crystal & symmetry & method & remark & undoped Seebeck coefficient at room temperature [μV/K] & undoped Seebeck coefficient at 600 K [μV/K] & undoped Seebeck coefficient at 900 K [μV/K] \\
\hline
trigonal BaSrAg$_{2}$P$_{2}$ & #164 & r²SCAN + spin-orbit coupling & The undoped crystal's own electrons and holes change the coefficient by 10 μV/K or more up to 10¹⁹ per cm³ at 600 K and up to 10¹⁹ at 900 K, and the second set's often at heavier doping and lower temperature too. Those values hang on the gap, and on giving electrons and holes the same relaxation time. r2SCAN usually makes a gap too narrow. HSE06 gives these bands a gap of 0.72 eV & 349 & 189 & 132 \\